DFT results

Task: estimate the PET-OMat-S (machine-learned potential) result for In3ScN4 (Pm).
Answer: unit-cell volume 125.7 Å³, number of formula units Z 1 and volume per atom 15.72 Å³

Task: estimate the optB86b-vdW result for Zr2CN (R-3m, no. 166).
Answer: volume of the unit cell (hexagonal axes) 149.6 Å³, number of atoms in the cell 12 and volume per atom 12.47 Å³

Q: What does r2SCAN+rVV10 give for Li2(NH3)CN2 (P1, no. 1)?
A: The volume of the conventional unit cell (9 atoms) is 94.95 Å³ and the volume per atom is 10.55 Å³.

Task: estimate the r2SCAN result for HoCu2In (Fm-3m, no. 225).
Answer: cell volume V 281.1 Å³ and number of atoms in the cell 16

Task: estimate the optB88-vdW result for PtTe2 (P-3m1) (remark: doubtful: it relaxed to a cell whose proportions differ from the given one's by over 8%).
Answer: unit cell volume 81.13 Å³ and number of formula units Z 1

Q: What does SevenNet-0 (machine-learned potential) give for MoNi5 (Cmmm, no. 65)?
A: The unit cell volume is 138.5 Å³ and the number of atoms in the cell is 12.

Task: estimate the r2SCAN result for SrHgAl (Imm2).
Answer: conventional cell volume 314.8 Å³ and number of atoms in the cell 12

Task: estimate the PBEsol result for α-CsPbI3 (Pm-3m, no. 221).
Answer: unit cell volume 245.4 Å³ and number of atoms in the cell 5